DFT results

GGA-PBE predicts that TaMoC2 [P-3m1] has a lowest optical phonon frequency at Γ (imaginary shown as negative) of 138.1 1/cm. PET-MAD-S 1.6 (machine-learned potential) gives CaSiF6 [Fm-3m] a lowest optical phonon frequency at Γ (imaginary shown as negative) of -36.61 1/cm. rev-vdW-DF2 predicts that ordered Ga0.5Al0.5N [R-3m] (on the lattice of ScAlN2) has a lowest optical phonon frequency at Γ (imaginary shown as negative) of 115.4 1/cm. vdW-DF-C09 gives NiRu3Si8 [Pm-3m] a lowest optical phonon frequency at Γ (imaginary shown as negative) of -85.70 1/cm.